First-principles data

Cd2As3I [C2/c]
functional: r2SCAN
electronic band gap at the r2SCAN level without SOC: 1.12 eV

Rb2AuBr5 [I4mm]
functional: r2SCAN+rVV10 shifted to the HSE06 gap
no(589 nm): 1.34
refractive index along the c axis at 589 nm: 1.91